Calculated properties

r2SCAN+rVV10 predicts that Cl1 O2 Ta1 (space group Cmcm, no. 63) has a mean Bader charge on tantalum atoms of 2.99 e, a mean Bader charge on oxygen atoms of -1.19 e and a mean Bader charge on chlorine atoms of -0.60 e.
r2SCAN predicts that intermetallic Zr₄IrPd₃ (space group Pm, no. 6) has a mean Bader charge on zirconium atoms of 1.63 e, a mean Bader charge on iridium atoms of -2.08 e and a mean Bader charge on palladium atoms of -1.48 e.
r2SCAN predicts that barium cadmium fluoride (BaCd₂F₇) (space group I4/mmm, no. 139) has a mean Bader charge on barium atoms of 1.73 e, a mean Bader charge on cadmium atoms of 1.56 e and a mean Bader charge on fluorine atoms of -0.69 e.
r2SCAN+rVV10 gives Eu2 Se4 Si1 (space group P2₁/m, no. 11) a mean Bader charge on europium atoms of 1.48 e, a mean Bader charge on silicon atoms of 2.25 e and a mean Bader charge on selenium atoms of -1.30 e.
r2SCAN predicts that La2Co12Si7 (space group P-6) has a mean Bader charge on lanthanum atoms of 1.45 e, a mean Bader charge on cobalt atoms of -0.33 e and a mean Bader charge on silicon atoms of 0.16 e.
r2SCAN gives calcium lanthanum nitride (CaLaN₄) (space group C2, no. 5) a mean Bader charge on calcium atoms of 1.51 e, a mean Bader charge on lanthanum atoms of 1.76 e and a mean Bader charge on nitrogen atoms of -0.82 e.
r2SCAN gives copper tin sulfide (Cu₂SnS₂) (space group Pm, no. 6) a mean Bader charge on copper atoms of 0.46 e, a mean Bader charge on tin atoms of 0.99 e and a mean Bader charge on sulfur atoms of -0.96 e.
r2SCAN gives ZrTiSbAs (space group P-3m1) a mean Bader charge on zirconium atoms of 1.54 e, a mean Bader charge on titanium atoms of 1.38 e, a mean Bader charge on antimony atoms of -1.22 e and a mean Bader charge on arsenic atoms of -1.70 e.
r2SCAN predicts that O3 Te1 Zn1 (space group P2₁/c, no. 14) has a mean Bader charge on zinc atoms of 1.37 e, a mean Bader charge on tellurium atoms of 2.37 e and a mean Bader charge on oxygen atoms of -1.25 e.
r2SCAN+rVV10 gives barium silver gold iodide (Ba₆Ag₂AuI₃) (space group C2/m, no. 12) a mean Bader charge on barium atoms of 1.22 e, a mean Bader charge on silver atoms of -1.47 e, a mean Bader charge on gold atoms of -1.72 e and a mean Bader charge on iodine atoms of -0.89 e.
r2SCAN+U predicts that As4 Ca3 Cr3 O16 (space group P2₁/c, no. 14) has a mean Bader charge on calcium atoms of 1.67 e, a mean Bader charge on chromium atoms of 1.50 e, a mean Bader charge on arsenic atoms of 2.81 e and a mean Bader charge on oxygen atoms of -1.30 e.
r2SCAN gives intermetallic VPd₁₄Al (space group P4/mmm, no. 123) a mean Bader charge on vanadium atoms of 1.31 e, a mean Bader charge on palladium atoms of -0.23 e and a mean Bader charge on aluminum atoms of 1.87 e.
r2SCAN gives intermetallic Ti₆Mn₅Fe (space group Immm, no. 71) a mean Bader charge on titanium atoms of 1.12 e, a mean Bader charge on manganese atoms of -1.07 e and a mean Bader charge on iron atoms of -1.35 e.
r2SCAN gives EuRh3B2 (space group P6/mmm) a mean Bader charge on europium atoms of 1.28 e, a mean Bader charge on rhodium atoms of -0.38 e and a mean Bader charge on boron atoms of -0.07 e.
r2SCAN predicts that intermetallic Hf₃Cu₅ (space group P4/mmm, no. 123) has a mean Bader charge on hafnium atoms of 1.37 e and a mean Bader charge on copper atoms of -0.82 e.
r2SCAN gives LuP5O14 (space group C2/c) a mean Bader charge on lutetium atoms of 2.41 e, a mean Bader charge on phosphorus atoms of 3.88 e and a mean Bader charge on oxygen atoms of -1.56 e.
r2SCAN gives Ce4 N2 S1 Te2 (space group C2/m, no. 12) a mean Bader charge on cerium atoms of 1.78 e, a mean Bader charge on nitrogen atoms of -1.63 e, a mean Bader charge on tellurium atoms of -1.25 e and a mean Bader charge on sulfur atoms of -1.37 e.
r2SCAN+U+rVV10 predicts that manganese chromium iodide (MnCrI₄) (space group C2/m, no. 12) has a mean Bader charge on manganese atoms of 1.21 e, a mean Bader charge on chromium atoms of 1.13 e and a mean Bader charge on iodine atoms of -0.59 e.
r2SCAN predicts that intermetallic CaScPt (space group Pnma, no. 62) has a mean Bader charge on calcium atoms of 1.34 e, a mean Bader charge on scandium atoms of 1.44 e and a mean Bader charge on platinum atoms of -2.78 e.
r2SCAN+rVV10 predicts that TlBiTe2 (space group R-3m) has a mean Bader charge on thallium atoms of 0.45 e, a mean Bader charge on bismuth atoms of 0.82 e and a mean Bader charge on tellurium atoms of -0.63 e.
r2SCAN gives yttrium platinum silicide (YPt₃Si) (space group I4mm, no. 107) a mean Bader charge on yttrium atoms of 1.89 e, a mean Bader charge on platinum atoms of -1.18 e and a mean Bader charge on silicon atoms of 1.64 e.
r2SCAN+rVV10 gives Ge1 I4 K1 Rb1 (space group I4mm, no. 107) a mean Bader charge on rubidium atoms of 0.85 e, a mean Bader charge on potassium atoms of 0.87 e, a mean Bader charge on germanium atoms of 0.73 e and a mean Bader charge on iodine atoms of -0.61 e.
r2SCAN gives intermetallic MnAu₆Sn (space group P4/mmm, no. 123) a mean Bader charge on manganese atoms of 1.10 e, a mean Bader charge on gold atoms of -0.31 e and a mean Bader charge on tin atoms of 0.75 e.
r2SCAN predicts that Ge3 Si2 Y3 (space group P-62m, no. 189) has a mean Bader charge on yttrium atoms of 1.61 e, a mean Bader charge on germanium atoms of -0.97 e and a mean Bader charge on silicon atoms of -0.96 e.
r2SCAN gives intermetallic LaNi₆In₆ (space group Immm, no. 71) a mean Bader charge on lanthanum atoms of 1.33 e, a mean Bader charge on nickel atoms of -0.36 e and a mean Bader charge on indium atoms of 0.14 e.
r2SCAN gives C1 Sb1 Ti4 (space group C2/c, no. 15) a mean Bader charge on titanium atoms of 0.98 e, a mean Bader charge on carbon atoms of -2.37 e and a mean Bader charge on antimony atoms of -1.55 e.
r2SCAN predicts that TiNbCuAu (space group P4mm) has a mean Bader charge on titanium atoms of 1.26 e, a mean Bader charge on niobium atoms of 0.28 e, a mean Bader charge on copper atoms of -0.38 e and a mean Bader charge on gold atoms of -1.17 e.
r2SCAN gives neptunium manganese germanide (NpMn₂Ge₂) (space group I4/mmm, no. 139) a mean Bader charge on neptunium atoms of 1.38 e, a mean Bader charge on manganese atoms of 0.42 e and a mean Bader charge on germanium atoms of -1.11 e.
r2SCAN predicts that copper scandium tin sulfide (CuScSnS₃) (space group Pnma, no. 62) has a mean Bader charge on copper atoms of 0.44 e, a mean Bader charge on scandium atoms of 1.84 e, a mean Bader charge on tin atoms of 1.17 e and a mean Bader charge on sulfur atoms of -1.15 e.
r2SCAN predicts that manganese cobalt phosphide (MnCoP₂) (space group Pmn2₁, no. 31) has a mean Bader charge on manganese atoms of 0.69 e, a mean Bader charge on cobalt atoms of 0.21 e and a mean Bader charge on phosphorus atoms of -0.45 e.
r2SCAN+rVV10 gives K3 S1 Sb1 Se3 (space group R3c, no. 161) a mean Bader charge on potassium atoms of 0.81 e, a mean Bader charge on antimony atoms of 1.30 e, a mean Bader charge on selenium atoms of -0.91 e and a mean Bader charge on sulfur atoms of -1.00 e.
r2SCAN gives zinc tin fluoride (ZnSnF₄) (space group P1, no. 1) a mean Bader charge on zinc atoms of 1.53 e, a mean Bader charge on tin atoms of 1.60 e and a mean Bader charge on fluorine atoms of -0.78 e.